| formula | space group | system | functional | remark | result |
|---|---|---|---|---|---|
| Ca8AsP3I4 | R-3m | As vacancy | DD-RSH-CAM | further charges may be stable | (3+/2+) level relative to the valence band maximum 0.16 eV; (3+/2+) level's depth below the conduction band minimum 2.58 eV; (2+/1+) level relative to the valence band maximum 1.13 eV; (2+/1+) level's depth below the conduction band minimum 1.62 eV |
| P6₃22 Ni₃N (112̄1) on top of I4̄2d CuBSe₂ (101) | - | - | r²SCAN+rVV10 | this method failed a lab check: work of separation | ideal work of separation 1.78 J/m² |
| bulk 2H-MoS₂ | - | Ar diffusing interstitially, q = 0 | CCSD(T) embedded in RPA+ | r2SCAN's barrier changed by -0.35 eV from the smaller supercell to the larger, so it may not be converged in the cell's size; r2SCAN's value in the smaller cell, where this and the later corrections are taken, differs from the larger cell's by 0.34 eV; The program warned of gap_may_close; this method missed its lab check | migration energy barrier Em within the (0 0 1) plane 1.48 eV |
| alpha-La₃Al₁₁ | - | - | r2SCAN | - | bulk modulus K 74 GPa |